Formula  Space group  System  Method  Result
Zn5Au7La  No. 5  In dopant on an Au site (In(Au)) (next to 9 Au, 1 La and 4 Zn), substituted fraction x = 1/14  r2SCAN  substitution energy 0.0 eV
Ti2ZnGeS6  No. 33  -  r²SCAN+rVV10  net moment 0.0 μB per atom
Sr5B4TeO14  No. 128  -  r2SCAN  mean on site force constant (Sr) 115 N/m; mean on site force constant (B) 615 N/m; mean on site force constant (Te) 749 N/m; mean on site force constant (O) 295 N/m
AlInCo2Fe2Ti2  No. 115  -  r2SCAN  nearest neighbours (Co–Al) 2.55 Å; nearest neighbours (Ti–Co) 2.55 Å; nearest neighbours (Ti–Fe) 2.56 Å; nearest neighbours (Fe–In) 2.63 Å